{"compound": "Ti4AsN2S", "space_group": "P-6m2", "method": "DFT-HSE06", "volume of the unit cell [Å³]": 97.93, "number of formula units Z": 1, "volume per atom [Å³]": 12.24}
{"compound": "Fe2CoNiB4", "space_group": "Amm2", "method": "PET-OMat-S (machine-learned potential)", "volume of the unit cell [Å³]": 126.4, "number of formula units Z": 2, "volume per atom [Å³]": 7.901}
{"compound": "Zr3NbC2N2", "space_group": "P-6m2", "method": "rev-vdW-DF2", "volume of the unit cell [Å³]": 95.94, "number of formula units Z": 1}
{"compound": "TlPaOBr4", "space_group": "C2/m", "method": "r2SCAN+rVV10", "volume of the unit cell (Z = 2) [Å³]": 425.3, "volume per atom [Å³]": 30.38}
{"compound": "SrAl2SnO6", "space_group": "I-42m", "method": "DFT-r2SCAN", "volume of the unit cell [Å³]": 206.4, "number of formula units Z": 2, "volume per atom [Å³]": 10.32}
{"compound": "AgHgSI", "space_group": "Pmma", "method": "r2SCAN+rVV10", "volume of the unit cell (Z = 4) [Å³]": 458.9}
{"compound": "BiSbS3", "space_group": "R3m", "method": "PBE+D3(BJ)", "volume of the unit cell (hexagonal axes) [Å³]": 368.6, "number of formula units Z": 3}
{"compound": "YInO3", "space_group": "R32", "method": "DFT-PBEsol", "volume of the unit cell (hexagonal axes, Z = 6) [Å³]": 408.3, "volume per atom [Å³]": 13.61}